Computed values

Q: What does PBEsol give for D019 Mg3Y?
A: The cell volume (Z = 2) is 195.6 Å³.